Calculations on Co1 Ni2 Ru1 (P-6m2) with WC (remark: another spin order may be lower) yield a magnetic moment per formula unit of 2.68 μB.